{"formula": "SiO2", "sg": "Ama2, no. 40", "xc": "GGA-PBEsol", "cell volume V (24 atoms) [Å³]": 372.3}
{"formula": "CoPtPd2", "sg": "I-4m2", "xc": "MACE-MPA-0 (machine-learned potential)", "unit cell volume (8 atoms) [Å³]": 116.5}
{"formula": "rock-salt CdSe", "xc": "GGA-PBEsol", "volume of the unit cell [Å³]": 177.6, "number of formula units Z": 4, "volume per atom [Å³]": 22.19}
{"formula": "Ba2Pt6GaSb", "sg": "C2/m, no. 12", "xc": "r²SCAN", "cell volume V (20 atoms) [Å³]": 460.6}
{"formula": "Au3Sn", "sg": "Fm-3m, no. 225", "xc": "LDA", "volume of the conventional unit cell (Z = 4) [Å³]": 293.8, "volume per atom [Å³]": 18.36}
{"formula": "delafossite LaCuO2", "xc": "PET-OMat-S (machine-learned potential)", "unit cell volume (hexagonal axes, 12 atoms) [Å³]": 219.3}
{"formula": "α-Cd3P2", "sg": "P42/nmc", "xc": "AM05", "unit cell volume (40 atoms) [Å³]": 928.4}
{"formula": "Sn2MoO5", "sg": "P21/c, no. 14", "xc": "r2SCAN+rVV10", "unit cell volume [Å³]": 1045, "number of atoms in the cell": 64}
{"formula": "Cs2TlBiBr6", "sg": "C2/m, no. 12", "xc": "r²SCAN", "cell volume (20 atoms) [Å³]": 836.4}
{"formula": "Ag2BiCu4O8", "sg": "I4/mmm, no. 139", "xc": "r²SCAN", "volume of the unit cell [Å³]": 432.3, "number of atoms in the cell": 30, "volume per atom [Å³]": 14.41}
{"formula": "PbHfS3", "sg": "R3c, no. 161", "xc": "r²SCAN", "unit-cell volume (hexagonal axes, 30 atoms) [Å³]": 714.6}
{"formula": "TiSe", "sg": "Pnma, no. 62", "xc": "r2SCAN+rVV10", "unit cell volume (Z = 4) [Å³]": 139.0}